crystal  space group  method  remark  result
niobium diphosphide  C2/m  r2SCAN + SOC  The undoped crystal's own electrons and holes change the coefficient by 10 μV/K or more up to 10²⁰ per cm³ at 300 K, up to 10²¹ at 600 K and up to 10²¹ at 900 K, and the second set's often at heavier doping and lower temperature too. Those values, of which some even have their sign reversed, hang on the overlap, and on giving electrons and holes the same relaxation time. r2SCAN can close a real gap. HSE06 gives these bands no gap  Seebeck coefficient α without doping (third most conductive axis, T = 300 K) 94 μV/K; Seebeck coefficient α without doping (third most conductive axis, T = 600 K) 104 μV/K; Seebeck coefficient α without doping (third most conductive axis, T = 900 K) 83 μV/K
AuO  C2/c  HSE06 + SOC  -  300 K thermoelectric power (TEP) without doping 65 μV/K; 600 K thermoelectric power (TEP) without doping 35 μV/K; 900 K thermoelectric power (TEP) without doping 20 μV/K
YCuSnSe2S  Cmcm  r2SCAN + SOC  -  900 K thermoelectric power (TEP) without doping -314 μV/K
MgGeSb2  I-42d  r2SCAN + SOC  The undoped crystal's own electrons and holes change the coefficient by 10 μV/K or more up to 10¹⁸ per cm³ at 600 K and up to 10¹⁹ at 900 K, and the second set's often at heavier doping and lower temperature too. Those values hang on the gap, and on giving electrons and holes the same relaxation time. r2SCAN usually makes a gap too narrow. HSE06 gives these bands a gap of 0.87 eV  intrinsic Seebeck coefficient along the a axis at 300 K -260 μV/K; intrinsic Seebeck coefficient along the a axis at 600 K -129 μV/K; intrinsic Seebeck coefficient along the a axis at 900 K -73 μV/K; Seebeck coefficient along c at zero doping and T = 300 K 330 μV/K; Seebeck coefficient along c at zero doping and T = 600 K 21 μV/K; Seebeck coefficient along c at zero doping and T = 900 K -9 μV/K
MgPt₃O₆  Cmmm  HSE06 + SOC  -  600 K thermoelectric power (TEP) without doping 595 μV/K; 900 K thermoelectric power (TEP) without doping 426 μV/K
hafnium pentatelluride  Cmcm  r2SCAN + SOC  The undoped crystal's own electrons and holes change the coefficient by 10 μV/K or more up to 10¹⁹ per cm³ at 300 K, up to 10²⁰ at 600 K and up to 10²⁰ at 900 K, and the second set's often at heavier doping and lower temperature too. Those values, of which some even have their sign reversed, hang on the gap, and on giving electrons and holes the same relaxation time. r2SCAN can close a real gap. HSE06 gives these bands a gap of 0.06 eV  300 K thermoelectric power (TEP) without doping -72 μV/K; 600 K thermoelectric power (TEP) without doping -76 μV/K; 900 K thermoelectric power (TEP) without doping -60 μV/K
HgCd2Te2Se  Cmc21  r2SCAN + SOC  The undoped crystal's own electrons and holes change the coefficient by 10 μV/K or more up to 10¹⁸ per cm³ at 600 K and up to 10¹⁹ at 900 K, and the second set's often at heavier doping and lower temperature too. Those values, of which some even have their sign reversed, hang on the gap, and on giving electrons and holes the same relaxation time. r2SCAN usually makes a gap too narrow. HSE06 gives these bands a gap of 0.78 eV  intrinsic Seebeck coefficient along the a axis at 300 K -618 μV/K; intrinsic Seebeck coefficient along the a axis at 600 K -306 μV/K; intrinsic Seebeck coefficient along the a axis at 900 K -205 μV/K; undoped b-axis Seebeck coefficient at 300 K -568 μV/K; undoped b-axis Seebeck coefficient at 600 K -296 μV/K; undoped b-axis Seebeck coefficient at 900 K -201 μV/K
Cu₂ZnGeTe₃S  Cm  r2SCAN + SOC  The undoped crystal's own electrons and holes change the coefficient by 10 μV/K or more up to 10¹⁹ per cm³ at 300 K, up to 10²⁰ at 600 K and up to 10²⁰ at 900 K, and the second set's often at heavier doping and lower temperature too. Those values, of which some even have their sign reversed, hang on the overlap, and on giving electrons and holes the same relaxation time. r2SCAN can close a real gap. HSE06 gives these bands a gap of 0.41 eV  Seebeck coefficient α without doping (third most conductive axis, T = 300 K) -68 μV/K; Seebeck coefficient α without doping (third most conductive axis, T = 600 K) -89 μV/K; Seebeck coefficient α without doping (third most conductive axis, T = 900 K) 16 μV/K
BaRh₂Ge₂  I4/mmm  HSE06 + SOC  -  intrinsic Seebeck coefficient along the a axis at 300 K -2 μV/K; intrinsic Seebeck coefficient along the a axis at 600 K -5 μV/K; intrinsic Seebeck coefficient along the a axis at 900 K -9 μV/K; Seebeck coefficient along c at zero doping and T = 300 K 4 μV/K; Seebeck coefficient along c at zero doping and T = 600 K 8 μV/K; Seebeck coefficient along c at zero doping and T = 900 K 10 μV/K
chalcopyrite silver gallium telluride  -  r2SCAN + SOC  The undoped crystal's own electrons and holes change the coefficient by 10 μV/K or more up to 10¹⁸ per cm³ at 900 K, and the second set's often at heavier doping and lower temperature too. Those values hang on the gap, and on giving electrons and holes the same relaxation time. r2SCAN usually makes a gap too narrow. HSE06 gives these bands a gap of 1.05 eV  intrinsic Seebeck coefficient along the a axis at 600 K -354 μV/K; intrinsic Seebeck coefficient along the a axis at 900 K -225 μV/K; Seebeck coefficient along c at zero doping and T = 600 K -330 μV/K; Seebeck coefficient along c at zero doping and T = 900 K -221 μV/K
LiSr₂Ge₃  Fmmm  HSE06 + SOC  -  Seebeck coefficient along c at zero doping and T = 300 K -34 μV/K; Seebeck coefficient along c at zero doping and T = 600 K -72 μV/K; Seebeck coefficient along c at zero doping and T = 900 K -102 μV/K
BaAgScS₃  P2₁/m  HSE06 + SOC  -  undoped Seebeck coefficient along the best-conducting direction at 900 K -111 μV/K; thermopower S at 900 K (undoped, direction of second-highest electrical conductivity) -824 μV/K; Seebeck coefficient α without doping (third most conductive axis, T = 900 K) -47 μV/K
wurtz-stannite Ag₂CdSiS₄  -  r2SCAN + SOC  -  900 K thermoelectric power (TEP) without doping -613 μV/K
diindium pentatelluride(I)  Cc  HSE06 + SOC  -  undoped Seebeck coefficient along the best-conducting direction at 600 K -310 μV/K; undoped Seebeck coefficient along the best-conducting direction at 900 K -275 μV/K; Seebeck coefficient α without doping (third most conductive axis, T = 600 K) -583 μV/K; Seebeck coefficient α without doping (third most conductive axis, T = 900 K) -434 μV/K
Sr₅P₄  Cmce  r2SCAN + SOC  The undoped crystal's own electrons and holes change the coefficient by 10 μV/K or more up to 10¹⁸ per cm³ at 900 K, and the second set's often at heavier doping and lower temperature too. Those values hang on the gap, and on giving electrons and holes the same relaxation time. r2SCAN usually makes a gap too narrow. HSE06 gives these bands a gap of 1.49 eV  intrinsic Seebeck coefficient along the a axis at 600 K -130 μV/K; intrinsic Seebeck coefficient along the a axis at 900 K 134 μV/K; undoped b-axis Seebeck coefficient at 600 K -62 μV/K; undoped b-axis Seebeck coefficient at 900 K -101 μV/K; Seebeck coefficient along c at zero doping and T = 600 K 162 μV/K; Seebeck coefficient along c at zero doping and T = 900 K 71 μV/K
PdSnS  Pca2₁  r2SCAN + SOC  The undoped crystal's own electrons and holes change the coefficient by 10 μV/K or more up to 10¹⁹ per cm³ at 300 K, up to 10²⁰ at 600 K and up to 10²⁰ at 900 K, and the second set's often at heavier doping and lower temperature too. Those values, of which some even have their sign reversed, hang on the gap, and on giving electrons and holes the same relaxation time. r2SCAN usually makes a gap too narrow. HSE06 gives these bands a gap of 0.33 eV  Seebeck coefficient along c at zero doping and T = 300 K -251 μV/K; Seebeck coefficient along c at zero doping and T = 600 K -155 μV/K; Seebeck coefficient along c at zero doping and T = 900 K -124 μV/K